Ir1 S1 (P4$_{2}$/mmc) was studied in r²SCAN+rVV10, where its heat of formation equals -0.07 eV atom⁻¹.

Within r²SCAN, Mg2Zr (I4/mmm) (no spin) is found to have a heat of formation of 0.01 eV atom⁻¹.

Al2 O11 Te4 (P2$_{1}$/c) was studied in r²SCAN, where its heat of formation equals -1.73 eV atom⁻¹.

Within PET-OMat-S (machine-learned potential), Cs1 Nb1 Se4 Tl2 (I$\bar{4}$2m) is found to have a heat of formation of -0.79 eV atom⁻¹.

Within r²SCAN+rVV10, CaLa5Bi6 (C2/m) is found to have a heat of formation of -1.21 eV atom⁻¹.

Within r²SCAN, Co1 Rh1 Ta4 (P4/mcc) is found to have a heat of formation of -0.26 eV atom⁻¹.

Within r²SCAN, Mg1 Ta1 (P4/nmm) is found to have a heat of formation of 0.08 eV atom⁻¹.

Fe3 Ni3 Pd2 Pt4 (P2/m) was studied in PET-OMat-S (machine-learned potential), where its heat of formation equals -0.17 eV atom⁻¹.

Cu1 Na2 P1 S4 (I$\bar{4}$) was studied in r²SCAN, where its heat of formation equals -0.81 eV atom⁻¹.

K1 Li1 Nb2 O6 (R3) was studied in GGA-PBEsol, where its heat of formation equals -2.60 eV atom⁻¹.

Tl2CaP4O12 (I-4) was studied in r²SCAN, where its heat of formation equals -2.34 eV atom⁻¹.

Within vdW-DF, As1 Cu1 Pd2 (Fm$\bar{3}$m) (remark: doubtful: it includes the strain energy of another functional's geometry) is found to have a heat of formation of -0.06 eV atom⁻¹.

Hf2 P1 Ti2 (P$\bar{3}$m1) was studied in LAK, where its heat of formation equals -0.34 eV atom⁻¹.

Within GGA-PBEsol, Ir2 Li1 Na1 O6 (R3) is found to have a heat of formation of -1.12 eV atom⁻¹.

Within r²SCAN, KLiCdO2 (C2/m) is found to have a heat of formation of -1.49 eV atom⁻¹.

Within r²SCAN, Eu1 Na10 Sn12 (I$\bar{4}$3m) is found to have a heat of formation of -0.34 eV atom⁻¹.

Within PET-OMAD-S (machine-learned potential), Ag1 Cu1 Hg1 Sn1 Te4 (I$\bar{4}$) is found to have a heat of formation of -0.10 eV atom⁻¹.

Hf4Pd (I4/mmm) was studied in GGA-PBEsol, where its heat of formation equals -0.28 eV atom⁻¹.

Ge1 Hf1 Te1 (P4/nmm) was studied in r²SCAN, where its heat of formation equals -0.73 eV atom⁻¹.

Eu3 N8 O6 P6 (P$\bar{3}$) was studied in r²SCAN, where its heat of formation equals -1.74 eV atom⁻¹.

Within r²SCAN, CsMgN3O6 (R3) is found to have a heat of formation of -0.94 eV atom⁻¹.

In3 O8 Rb3 Ru1 (R$\bar{3}$m) was studied in r²SCAN, where its heat of formation equals -1.63 eV atom⁻¹.

tetragonal MoSi$_{2}$ was studied in B3LYP, where its heat of formation equals -0.21 eV atom⁻¹. In experiments on it, the formation enthalpy is -131.8 kJ/mol (tetragonal, 298 K).

Within r²SCAN+rVV10, InGaSe3 (Cc) is found to have a heat of formation of -0.68 eV atom⁻¹.

Within r²SCAN+rVV10, Ga2 H2 O9 S1 Te1 (P2$_{1}$/m) is found to have a heat of formation of -1.58 eV atom⁻¹.

Within PET-OMat-S (machine-learned potential), Co2ZnGe2 (P-3m1) is found to have a heat of formation of -0.15 eV atom⁻¹.

In1 Pd1 Pt2 (I$\bar{4}$m2) was studied in r²SCAN, where its heat of formation equals -0.41 eV atom⁻¹.

Cu2 S4 Sn1 Tl2 (Ibam) was studied in HSE, where its heat of formation equals -0.41 eV atom⁻¹.

C1 Mg1 Mo1 Zr1 (P6$_{3}$mc) was studied in PET-OMat-S (machine-learned potential), where its heat of formation equals -0.22 eV atom⁻¹.

FeCo7 (Cmmm) was studied in r²SCAN, where its heat of formation equals -0.01 eV atom⁻¹.

FeAlBr6 (Cm) was studied in r²SCAN+U+rVV10, where its heat of formation equals -0.89 eV atom⁻¹.

Within LDA, Br2 H2 Hf2 Se1 Te1 (Pm) (remark: doubtful: it includes the strain energy of another functional's geometry) is found to have a heat of formation of -1.23 eV atom⁻¹.